Cu3VTe2Se2 [Cmm2], p-type conduction / r2SCAN with spin–orbit coupling (remark: The undoped crystal's own electrons and holes change the coefficient by 10 μV/K or more up to 10¹⁸ per cm³ at 600 K and up to 10¹⁹ at 900 K, and the second set's often at heavier doping and lower temperature too. Those values hang on the gap, and on giving electrons and holes the same relaxation time. r2SCAN usually makes a gap too narrow) / absolute Seebeck coefficient S(T = 300 K) at doping level N = 1e+18 cm⁻³ 401 uV/K / absolute Seebeck coefficient S(T = 300 K) at doping level N = 1e+19 cm⁻³ 212 uV/K / absolute Seebeck coefficient S(T = 300 K) at doping level N = 1e+20 cm⁻³ 83 uV/K / absolute Seebeck coefficient S(T = 300 K) at doping level N = 1e+21 cm⁻³ 52 uV/K
C8H6Br2CuN2 [C2/m] / r2SCAN+rVV10 shifted to the HSE06 gap / calculated absorption edge offset above Eg 0.03 eV / direct absorption onset at α = 10 μm⁻¹ 2.72 eV / direct-transition absorption coefficient α(589 nm) 0.00 per μm / ideal solar conversion efficiency of a 0.5 micron thick PV cell without phonon-assisted absorption 6.3 %
In2O [P-3m1] / r2SCAN+rVV10 (remark: doubtful: it includes the strain energy of another functional's geometry) / heat of formation -0.8 eV/atom
Ba3NF3 [P21/m], electron carriers / HSE06 with spin–orbit coupling / (S²σ/τ)_max at T = 300 K 6.5 ×10¹⁰ W/(m K² s) / (S²σ/τ)_max at T = 600 K 15 ×10¹⁰ W/(m K² s) / (S²σ/τ)_max at T = 900 K 26 ×10¹⁰ W/(m K² s)